## orthorhombic Bi1 F48 N8 O16 Sb7 (Immm, orthorhombic)
optB86b-vdW results
cell volume V (Z = 2): 2213 Å³
volume per atom: 13.83 Å³

## rhombohedral S5 Se1 Te1 Zn7 (R3m, rhombohedral)
MACE-MPA-0 (machine-learned potential) results
cell volume V (hexagonal axes): 755.3 Å³
number of atoms in the cell: 42
volume per atom: 17.98 Å³

## Mg2ZrRh4Ge (P4/mmm)
GGA-PBEsol results
cell volume V (Z = 1): 118.1 Å³

## monoclinic Hg4 Mg2 S1 Se5 (Cm, monoclinic)
r²SCAN results
cell volume V: 666.2 Å³
number of formula units Z: 2

## rhombohedral Cu2 S1 Te1 (R3m, rhombohedral)
HSE results
cell volume V (hexagonal axes): 498.2 Å³
number of atoms in the cell: 24

## In3PAs2 (I-4m2)
DFT-LDA results
cell volume V: 315.6 Å³
number of formula units Z: 2

## monoclinic In6 S1 Te5 (Cm, monoclinic)
PBEsol+D3(BJ) results
cell volume V: 776.0 Å³
number of atoms in the cell: 24

## kesterite Cu2ZnGeS4 (I-4, tetragonal)
PET-OMAD-S (machine-learned potential) results
cell volume V: 290.8 Å³
number of formula units Z: 2
volume per atom: 18.17 Å³

## rhombohedral Hf3 Ti1 W8 (R3m, rhombohedral)
GGA-PBEsol results
cell volume V (hexagonal axes): 638.7 Å³
number of formula units Z: 3

## orthorhombic Al2 Cu2 Pt1 Ru1 (Fmm2, orthorhombic)
HSE results
cell volume V: 337.7 Å³
number of formula units Z: 4

## Fr2Cs2CuBr3 (Cmmm)
r²SCAN+D3(BJ) results
cell volume V (Z = 2): 787.9 Å³

## monoclinic Ba1 P3 (C2/m, monoclinic)
r²SCAN results
cell volume V (32 atoms): 793.9 Å³

## orthorhombic tridymite (SiO2) (C2221, orthorhombic)
DFT-LDA results
cell volume V: 309.1 Å³
number of atoms in the cell: 24
volume per atom: 12.88 Å³

## trigonal In1 Mg2 Y3 (P-3m1, trigonal)
MACE-MPA-0 (machine-learned potential) results
cell volume V (Z = 1): 162.8 Å³

## triclinic Ge2 Li3 Na1 Se8 Zn2 (P1, triclinic)
r²SCAN results
cell volume V: 390.4 Å³
number of formula units Z: 1

## defect stannite ZnIn2Se4 (I-42m, tetragonal)
PET-MAD-S 1.6+D3(BJ) (machine-learned potential) results
cell volume V: 376.5 Å³
number of formula units Z: 2

## trigonal As1 Ga3 N2 (P3m1, trigonal)
OFR2 results
cell volume V (6 atoms): 87.94 Å³

## Ba2BiTaO6 (I4/m)
DFT-LDA results
cell volume V (Z = 2): 301.7 Å³

## PtFe6Ni7 (P4/mmm)
GGA-PBEsol results
cell volume V (14 atoms): 156.1 Å³

## tetragonal Rh2 Sn1 Y3 (P4/mmm, tetragonal)
r²SCAN results
cell volume V: 133.1 Å³
number of atoms in the cell: 6

## monoclinic Al2 Ga3 In1 P6 (Cm, monoclinic)
PET-OMAD-S (machine-learned potential) results
cell volume V: 505.5 Å³
number of atoms in the cell: 24

## monoclinic Ge3 Si5 Sn4 (Cm, monoclinic)
r²SCAN results
cell volume V: 645.6 Å³
number of formula units Z: 2

## Ga2AsSb (Cm)
r²SCAN results
cell volume V: 410.7 Å³
number of formula units Z: 4
volume per atom: 25.67 Å³

## monoclinic Ga2 Ru8 Ta1 Zr5 (P2/m, monoclinic)
GGA-PBEsol results
cell volume V: 253.3 Å³
number of atoms in the cell: 16
volume per atom: 15.83 Å³